Calculated properties

## ZrVCl<sub>6</sub> [#163]
r2SCAN+U+rVV10 results
Bader partial charge averaged over Zr sites: 2.44 e
Bader partial charge averaged over V sites: 1.46 e
Bader partial charge averaged over Cl sites: -0.65 e

## Sc<sub>2</sub>Cu [#62]
r2SCAN results
Bader partial charge averaged over Sc sites: 1.32 e
Bader partial charge averaged over Cu sites: -2.64 e